Crystal	Symmetry	Theory	Result
rhombohedral NbAgSeS	R-3m	r2SCAN+rVV10	magnetic moment 0.00 μB per atom
tetragonal EuCa3O4	P4/mmm	r2SCAN meta-GGA	rigidity modulus 77 GPa; tensile modulus 188 GPa
CuPt-type In0.5Ga0.5P	-	HSEsol	E_form -0.38 eV per atom
tetragonal Al2CuRu	P4/mmm	GGA-PBEsol	softest optical mode frequency at q = 0 (negative if unstable) 144.7 cm-1; e-ph resistivity at room temperature (I ∥ ab) 8.645 micro-ohm cm; c-axis electron-phonon resistivity at room temperature 11.23 micro-ohm cm; e-ph coupling constant 0.315; electron mean free path at room temperature 15.45 nm